Computed values

orthorhombic Ga₃AlAsSb₃ in Pmm2, ε_biax = -1.2% in the (100) plane; DFT-r2SCAN; maximum distance from Ga to its first-shell neighbors: 2.649 Å; strain perpendicular to the (100) plane: 0.674 %
Mn3Ga2Al in Cmmm; DFT-r2SCAN; maximum distance from Ga to its first-shell neighbors: 2.709 Å